First-principles data

formula & symmetry & theory & result \\
\hline
ZrHfCo$_4$Si$_4$ & Cmmm, No. 65 & GGA-PBE & volume of the unit cell 268.8 Å³; number of formula units Z 2; volume per atom 13.44 Å³ \\
CdK$_2$SiTe$_4$ & I$\bar{4}$2m, No. 121 & r²SCAN & cell volume V (Z = 2) 539.0 Å³; volume per atom 33.69 Å³ \\
PbSiGe$_2$ & P3m1, No. 156 & PET-OMAD-S (machine-learned potential) & cell volume (4 atoms) 104.0 Å³; volume per atom 26.01 Å³ \\
AlNaS$_2$ & R3m, No. 160 & PET-MAD-S 1.6 (machine-learned potential) & unit cell volume (hexagonal axes) 218.0 Å³; number of atoms in the cell 12 \\
alpha-diplatinum silicide & - & r²SCAN & volume of the unit cell (Z = 2) 92.64 Å³ \\
SnPbSi2O8 & Cmmm & PET-OMat-S (machine-learned potential) & cell volume (24 atoms) 256.1 Å³ \\
PbCa$_2$SrSe$_4$ & P2/m, No. 10 & r²SCAN+rVV10 & unit cell volume (8 atoms) 222.5 Å³; volume per atom 27.81 Å³ \\
AlNi$_7$P & Pmmm, No. 47 & LDA & cell volume (Z = 2) 191.3 Å³; volume per atom 10.63 Å³ \\
LiTlCl3 & Fm-3m & MACE-MPA-0 (machine-learned potential) & volume of the unit cell 1357 Å³; number of formula units Z 8; volume per atom 33.92 Å³ \\
CsAgGe2Cl6 & P4/mmm & MACE-MPA-0 (machine-learned potential) & unit cell volume (10 atoms) 284.2 Å³; volume per atom 28.42 Å³ \\
HfBiSrKO$_6$ & F$\bar{4}$3m, No. 216 & HSE & unit cell volume 562.0 Å³; number of atoms in the cell 40 \\
CdPb$_2$O$_2$Cl$_2$ & C2/m, No. 12 & rev-vdW-DF2 & unit cell volume (Z = 2) 306.2 Å³; volume per atom 21.87 Å³ \\
dhcp palladium & P6$_3$/mmc, No. 194 & r²SCAN & unit cell volume (4 atoms) 60.02 Å³ \\
NiAsP & P2/m, No. 10 & r²SCAN & unit-cell volume 89.88 Å³; number of atoms in the cell 6; volume per atom 14.98 Å³ \\
K$_2$RbBr$_3$ & P$\bar{3}$m1, No. 164 & r²SCAN & conventional cell volume (6 atoms) 227.0 Å³ \\
Ta2Ni3Se8 & Pbam & r²SCAN & unit-cell volume (26 atoms) 561.1 Å³ \\